First-principles data

Task: estimate the r2SCAN result for U2Pt2In [P4/mbm].
Answer: total magnetic moment 0.00 μB/formula unit